Computed values

Crystal	Symmetry	Method	Maximum first-shell bond length around niobium [Å]
TaNb11	Immm	r2SCAN meta-GGA	2.896